Calculated properties

[r²SCAN shifted to the HSE06 gap] Nd2(CN2)S2 (C2/m) (remark: 4f levels left out): lowest photon energy with direct absorption coefficient α_dir ≥ 1 μm⁻¹ = 3.94 eV, calculated offset of the absorption onset above the band gap = 0.18 eV, lowest photon energy with direct absorption coefficient α_dir ≥ 10 μm⁻¹ = 4.12 eV, α_dir(589 nm) = 0.00 per μm, ideal solar conversion efficiency of a 0.5 micron thick PV cell without phonon-assisted absorption = 0.1 %
[r²SCAN shifted to the HSE06 gap] BaVO₃(IO₃) (#1): lowest photon energy with direct absorption coefficient α_dir ≥ 1 μm⁻¹ = 4.20 eV, calculated offset of the absorption onset above the band gap = 0.17 eV, lowest photon energy with direct absorption coefficient α_dir ≥ 10 μm⁻¹ = 4.27 eV, α_dir(589 nm) = 0.00 per μm, ideal solar conversion efficiency of a 0.5 micron thick PV cell without phonon-assisted absorption = 0.0 %
[r²SCAN shifted to the HSE06 gap] LiBa4W2N7 (P2/c): lowest photon energy with direct absorption coefficient α_dir ≥ 1 μm⁻¹ = 3.32 eV, calculated offset of the absorption onset above the band gap = 0.30 eV, lowest photon energy with direct absorption coefficient α_dir ≥ 10 μm⁻¹ = 3.56 eV, α_dir(589 nm) = 0.00 per μm, ideal solar conversion efficiency of a 0.5 micron thick PV cell without phonon-assisted absorption = 2.1 %
[r²SCAN shifted to the HSE06 gap] SrCd₂ZnF₈ (#2): lowest photon energy with direct absorption coefficient α_dir ≥ 1 μm⁻¹ = 6.50 eV, calculated offset of the absorption onset above the band gap = 0.69 eV, lowest photon energy with direct absorption coefficient α_dir ≥ 10 μm⁻¹ = 7.03 eV, α_dir(589 nm) = 0.00 per μm, ideal solar conversion efficiency of a 0.5 micron thick PV cell without phonon-assisted absorption = 0.0 %
[r²SCAN+U shifted to the HSE06 gap] gamma-NiB₄O₇: lowest photon energy with direct absorption coefficient α_dir ≥ 1 μm⁻¹ = 5.48 eV, calculated offset of the absorption onset above the band gap = 0.38 eV, lowest photon energy with direct absorption coefficient α_dir ≥ 10 μm⁻¹ = 6.10 eV, α_dir(589 nm) = 0.00 per μm, ideal solar conversion efficiency of a 0.5 micron thick PV cell without phonon-assisted absorption = 0.0 %
[r²SCAN shifted to the HSE06 gap] ordered Cs₀.₅K₀.₅TlF₂ (#10): lowest photon energy with direct absorption coefficient α_dir ≥ 1 μm⁻¹ = 4.22 eV, calculated offset of the absorption onset above the band gap = 0.17 eV, lowest photon energy with direct absorption coefficient α_dir ≥ 10 μm⁻¹ = 4.87 eV, α_dir(589 nm) = 0.00 per μm, ideal solar conversion efficiency of a 0.5 micron thick PV cell without phonon-assisted absorption = 0.0 %
[r²SCAN+rVV10 shifted to the HSE06 gap] K₂LiScCl₆ (#14): lowest photon energy with direct absorption coefficient α_dir ≥ 1 μm⁻¹ = 5.64 eV, calculated offset of the absorption onset above the band gap = 0.09 eV, lowest photon energy with direct absorption coefficient α_dir ≥ 10 μm⁻¹ = 5.77 eV, α_dir(589 nm) = 0.00 per μm, ideal solar conversion efficiency of a 0.5 micron thick PV cell without phonon-assisted absorption = 0.0 %
[r²SCAN shifted to the HSE06 gap] K₂Zn(SO₄)₂ (#14): lowest photon energy with direct absorption coefficient α_dir ≥ 1 μm⁻¹ = 7.38 eV, calculated offset of the absorption onset above the band gap = 0.70 eV, lowest photon energy with direct absorption coefficient α_dir ≥ 10 μm⁻¹ = 8.52 eV, α_dir(589 nm) = 0.00 per μm, ideal solar conversion efficiency of a 0.5 micron thick PV cell without phonon-assisted absorption = 0.0 %
[r²SCAN shifted to the HSE06 gap] KNbO2F2 (P21/m): lowest photon energy with direct absorption coefficient α_dir ≥ 1 μm⁻¹ = 4.86 eV, calculated offset of the absorption onset above the band gap = 0.58 eV, lowest photon energy with direct absorption coefficient α_dir ≥ 10 μm⁻¹ = 4.92 eV, α_dir(589 nm) = 0.00 per μm, ideal solar conversion efficiency of a 0.5 micron thick PV cell without phonon-assisted absorption = 0.0 %
[r²SCAN+rVV10 shifted to the HSE06 gap] yellow-phase CsSnI3 (Pnma): lowest photon energy with direct absorption coefficient α_dir ≥ 1 μm⁻¹ = 2.79 eV, calculated offset of the absorption onset above the band gap = 0.11 eV, lowest photon energy with direct absorption coefficient α_dir ≥ 10 μm⁻¹ = 3.47 eV, α_dir(589 nm) = 0.00 per μm, ideal solar conversion efficiency of a 0.5 micron thick PV cell without phonon-assisted absorption = 6.9 %
[r²SCAN+rVV10 shifted to the HSE06 gap] GdAuS₂ (#166): lowest photon energy with direct absorption coefficient α_dir ≥ 1 μm⁻¹ = 3.03 eV, calculated offset of the absorption onset above the band gap = 0.28 eV, lowest photon energy with direct absorption coefficient α_dir ≥ 10 μm⁻¹ = 3.53 eV, α_dir(589 nm) = 0.00 per μm, ideal solar conversion efficiency of a 0.5 micron thick PV cell without phonon-assisted absorption = 4.0 %
[r²SCAN+U+rVV10 shifted to the HSE06 gap] Na₃Li₃CoBr₈ (#166): lowest photon energy with direct absorption coefficient α_dir ≥ 1 μm⁻¹ = 4.27 eV, calculated offset of the absorption onset above the band gap = 0.37 eV, lowest photon energy with direct absorption coefficient α_dir ≥ 10 μm⁻¹ = 4.83 eV, α_dir(589 nm) = 0.00 per μm, ideal solar conversion efficiency of a 0.5 micron thick PV cell without phonon-assisted absorption = 0.0 %
[r²SCAN shifted to the HSE06 gap] RbScS2 (R-3m): lowest photon energy with direct absorption coefficient α_dir ≥ 1 μm⁻¹ = 3.68 eV, calculated offset of the absorption onset above the band gap = 0.88 eV, lowest photon energy with direct absorption coefficient α_dir ≥ 10 μm⁻¹ = 3.75 eV, α_dir(589 nm) = 0.00 per μm, ideal solar conversion efficiency of a 0.5 micron thick PV cell without phonon-assisted absorption = 0.4 %
[r²SCAN shifted to the HSE06 gap] SrEuCl₂F₂ (#99): lowest photon energy with direct absorption coefficient α_dir ≥ 1 μm⁻¹ = 3.60 eV, calculated offset of the absorption onset above the band gap = 0.24 eV, lowest photon energy with direct absorption coefficient α_dir ≥ 10 μm⁻¹ = 4.64 eV, α_dir(589 nm) = 0.00 per μm, ideal solar conversion efficiency of a 0.5 micron thick PV cell without phonon-assisted absorption = 1.0 %
[r²SCAN+rVV10 shifted to the HSE06 gap] PbCdOF₂ (#63): lowest photon energy with direct absorption coefficient α_dir ≥ 1 μm⁻¹ = 3.75 eV, calculated offset of the absorption onset above the band gap = 0.58 eV, lowest photon energy with direct absorption coefficient α_dir ≥ 10 μm⁻¹ = 4.83 eV, α_dir(589 nm) = 0.00 per μm, ideal solar conversion efficiency of a 0.5 micron thick PV cell without phonon-assisted absorption = 0.6 %
[r²SCAN+U shifted to the HSE06 gap] Ce₂SiO₄Te (#57): lowest photon energy with direct absorption coefficient α_dir ≥ 1 μm⁻¹ = 2.97 eV, calculated offset of the absorption onset above the band gap = 0.05 eV, lowest photon energy with direct absorption coefficient α_dir ≥ 10 μm⁻¹ = 3.89 eV, α_dir(589 nm) = 0.00 per μm, ideal solar conversion efficiency of a 0.5 micron thick PV cell without phonon-assisted absorption = 4.8 %
[r²SCAN shifted to the HSE06 gap + SOC] Tl2PbBe2F8 (R-3m): lowest photon energy with direct absorption coefficient α_dir ≥ 1 μm⁻¹ = 5.55 eV, calculated offset of the absorption onset above the band gap = 0.23 eV, lowest photon energy with direct absorption coefficient α_dir ≥ 10 μm⁻¹ = 5.55 eV, α_dir(589 nm) = 0.00 per μm, ideal solar conversion efficiency of a 0.5 micron thick PV cell without phonon-assisted absorption = 0.0 %
[r²SCAN+rVV10 shifted to the HSE06 gap] B2P2N2Br4Cl6 (Cmce): lowest photon energy with direct absorption coefficient α_dir ≥ 1 μm⁻¹ = 4.54 eV, calculated offset of the absorption onset above the band gap = 0.09 eV, lowest photon energy with direct absorption coefficient α_dir ≥ 10 μm⁻¹ = 4.74 eV, α_dir(589 nm) = 0.00 per μm, ideal solar conversion efficiency of a 0.5 micron thick PV cell without phonon-assisted absorption = 0.0 %
[r²SCAN shifted to the HSE06 gap] CuCd₂V₂O₈ (#2): lowest photon energy with direct absorption coefficient α_dir ≥ 1 μm⁻¹ = 3.65 eV, calculated offset of the absorption onset above the band gap = 0.06 eV, lowest photon energy with direct absorption coefficient α_dir ≥ 10 μm⁻¹ = 3.65 eV, α_dir(589 nm) = 0.00 per μm, ideal solar conversion efficiency of a 0.5 micron thick PV cell without phonon-assisted absorption = 0.5 %
[r²SCAN+rVV10 shifted to the HSE06 gap] Li2MgSnBr6 (R3): lowest photon energy with direct absorption coefficient α_dir ≥ 1 μm⁻¹ = 4.00 eV, calculated offset of the absorption onset above the band gap = 0.05 eV, lowest photon energy with direct absorption coefficient α_dir ≥ 10 μm⁻¹ = 4.18 eV, α_dir(589 nm) = 0.00 per μm, ideal solar conversion efficiency of a 0.5 micron thick PV cell without phonon-assisted absorption = 0.0 %
[r²SCAN shifted to the HSE06 gap] LaYO3 (Imma): lowest photon energy with direct absorption coefficient α_dir ≥ 1 μm⁻¹ = 5.68 eV, calculated offset of the absorption onset above the band gap = 0.47 eV, lowest photon energy with direct absorption coefficient α_dir ≥ 10 μm⁻¹ = 5.97 eV, α_dir(589 nm) = 0.00 per μm, ideal solar conversion efficiency of a 0.5 micron thick PV cell without phonon-assisted absorption = 0.0 %
[r²SCAN+rVV10 shifted to the HSE06 gap] Cs₂CuNbS₄ (#70): lowest photon energy with direct absorption coefficient α_dir ≥ 1 μm⁻¹ = 3.39 eV, calculated offset of the absorption onset above the band gap = 0.42 eV, lowest photon energy with direct absorption coefficient α_dir ≥ 10 μm⁻¹ = 3.47 eV, α_dir(589 nm) = 0.00 per μm, ideal solar conversion efficiency of a 0.5 micron thick PV cell without phonon-assisted absorption = 1.5 %
[r²SCAN+U shifted to the HSE06 gap] Ga₂UCl₆ (#14): lowest photon energy with direct absorption coefficient α_dir ≥ 1 μm⁻¹ = 3.57 eV, calculated offset of the absorption onset above the band gap = 0.47 eV, lowest photon energy with direct absorption coefficient α_dir ≥ 10 μm⁻¹ = 5.10 eV, α_dir(589 nm) = 0.00 per μm, ideal solar conversion efficiency of a 0.5 micron thick PV cell without phonon-assisted absorption = 1.2 %
[r²SCAN shifted to the HSE06 gap] CeZnF₆ (#148): lowest photon energy with direct absorption coefficient α_dir ≥ 1 μm⁻¹ = 4.79 eV, calculated offset of the absorption onset above the band gap = 0.25 eV, lowest photon energy with direct absorption coefficient α_dir ≥ 10 μm⁻¹ = 4.92 eV, α_dir(589 nm) = 0.00 per μm, ideal solar conversion efficiency of a 0.5 micron thick PV cell without phonon-assisted absorption = 0.0 %
[r²SCAN+rVV10 shifted to the HSE06 gap] I2BrCl (Cmc21): lowest photon energy with direct absorption coefficient α_dir ≥ 1 μm⁻¹ = 2.86 eV, calculated offset of the absorption onset above the band gap = 0.24 eV, lowest photon energy with direct absorption coefficient α_dir ≥ 10 μm⁻¹ = 3.02 eV, α_dir(589 nm) = 0.00 per μm, ideal solar conversion efficiency of a 0.5 micron thick PV cell without phonon-assisted absorption = 5.8 %
[r²SCAN+rVV10 shifted to the HSE06 gap] YSbBr6 (C2): lowest photon energy with direct absorption coefficient α_dir ≥ 1 μm⁻¹ = 3.84 eV, calculated offset of the absorption onset above the band gap = 0.09 eV, lowest photon energy with direct absorption coefficient α_dir ≥ 10 μm⁻¹ = 3.94 eV, α_dir(589 nm) = 0.00 per μm, ideal solar conversion efficiency of a 0.5 micron thick PV cell without phonon-assisted absorption = 0.2 %
[r²SCAN shifted to the HSE06 gap] Sr2Ca(BO3)2 (R-3m): lowest photon energy with direct absorption coefficient α_dir ≥ 1 μm⁻¹ = 6.38 eV, calculated offset of the absorption onset above the band gap = 1.16 eV, lowest photon energy with direct absorption coefficient α_dir ≥ 10 μm⁻¹ = 7.48 eV, α_dir(589 nm) = 0.00 per μm, ideal solar conversion efficiency of a 0.5 micron thick PV cell without phonon-assisted absorption = 0.0 %
[r²SCAN+U shifted to the HSE06 gap] Zn₂Ni₁₁O₁₃ (#71): lowest photon energy with direct absorption coefficient α_dir ≥ 1 μm⁻¹ = 4.72 eV, calculated offset of the absorption onset above the band gap = 0.58 eV, lowest photon energy with direct absorption coefficient α_dir ≥ 10 μm⁻¹ = 4.97 eV, α_dir(589 nm) = 0.00 per μm, ideal solar conversion efficiency of a 0.5 micron thick PV cell without phonon-assisted absorption = 0.0 %
[r²SCAN+rVV10 shifted to the HSE06 gap] C₁₁H₁₃FO₄ (#5): lowest photon energy with direct absorption coefficient α_dir ≥ 1 μm⁻¹ = 5.19 eV, calculated offset of the absorption onset above the band gap = 0.01 eV, lowest photon energy with direct absorption coefficient α_dir ≥ 10 μm⁻¹ = 5.19 eV, α_dir(589 nm) = 0.00 per μm, ideal solar conversion efficiency of a 0.5 micron thick PV cell without phonon-assisted absorption = 0.0 %
[r²SCAN+rVV10 shifted to the HSE06 gap] EuCl₂ (europous chloride) (#62): lowest photon energy with direct absorption coefficient α_dir ≥ 1 μm⁻¹ = 3.48 eV, calculated offset of the absorption onset above the band gap = 0.11 eV, lowest photon energy with direct absorption coefficient α_dir ≥ 10 μm⁻¹ = 4.32 eV, α_dir(589 nm) = 0.00 per μm, ideal solar conversion efficiency of a 0.5 micron thick PV cell without phonon-assisted absorption = 1.3 %
[r²SCAN shifted to the HSE06 gap] Ca₂NbN₃ (#64): lowest photon energy with direct absorption coefficient α_dir ≥ 1 μm⁻¹ = 2.83 eV, calculated offset of the absorption onset above the band gap = 0.02 eV, lowest photon energy with direct absorption coefficient α_dir ≥ 10 μm⁻¹ = 3.69 eV, α_dir(589 nm) = 0.00 per μm, ideal solar conversion efficiency of a 0.5 micron thick PV cell without phonon-assisted absorption = 6.5 %
[r²SCAN+rVV10 shifted to the HSE06 gap] LiHgSBr (#51): lowest photon energy with direct absorption coefficient α_dir ≥ 1 μm⁻¹ = 4.04 eV, calculated offset of the absorption onset above the band gap = 0.26 eV, lowest photon energy with direct absorption coefficient α_dir ≥ 10 μm⁻¹ = 4.56 eV, α_dir(589 nm) = 0.00 per μm, ideal solar conversion efficiency of a 0.5 micron thick PV cell without phonon-assisted absorption = 0.0 %